Computed values

We ran r2SCAN on Ba3EuIr2O9 [C2/c] and found that its μ_0M_s is 0.26 T and its spin polarisation P(EF) is 91 %.
When CdPtEu [Pnma] is calculated with r2SCAN, the μ_0M_s is 1.18 T and the spin polarisation P(EF) is 44 %.